| crystal | symmetry | functional | F_vib including zero-point energy at 50 K [meV per atom] | F_vib including zero-point energy at 100 K [meV per atom] | F_vib including zero-point energy at 200 K [meV per atom] | F_vib including zero-point energy at 298 K [meV per atom] | F_vib including zero-point energy at 600 K [meV per atom] | F_vib including zero-point energy at 1000 K [meV per atom] |
|---|---|---|---|---|---|---|---|---|
| orthorhombic PdNa2S2 | Cmc21 | r²SCAN | 34 | 30 | 13 | -15 | -143 | -372 |
| PdCrTiO6 | P42nm | r²SCAN | 74 | 73 | 67 | 54 | -21 | -174 |
| defect chalcopyrite In2ZnTe4 | - | r2SCAN+rVV10 | 19 | 12 | -18 | -58 | -228 | -512 |
| triclinic Ba2P2TeO9 | P-1 | r²SCAN | 78 | 75 | 64 | 45 | -45 | -218 |
| monoclinic Mg2BN2Br | C2/c | r²SCAN | 81 | 79 | 68 | 50 | -38 | -209 |
| monoclinic Sc2MnCoO6 | P21/c | r2SCAN+U | 69 | 69 | 62 | 48 | -30 | -188 |
| vacancy-ordered double perovskite Cs2TeBr6 | - | r2SCAN+rVV10 | 13 | 3 | -33 | -81 | -272 | -586 |
| tetragonal CaRb2H4 | I4/mmm | r²SCAN | 80 | 76 | 61 | 40 | -60 | -244 |
| orthorhombic In2BaTe2S2 | Cccm | r2SCAN+rVV10 | 23 | 17 | -10 | -48 | -209 | -481 |
| orthorhombic ZnCaOS | Cmc21 | r²SCAN | 47 | 45 | 32 | 10 | -97 | -298 |
| trigonal Bi4Mg5Sr | P-3m1 | r2SCAN+rVV10 | 23 | 17 | -9 | -47 | -205 | -475 |
| tetragonal BiMgCa2N | P4/mmm | r²SCAN | 38 | 35 | 18 | -8 | -132 | -354 |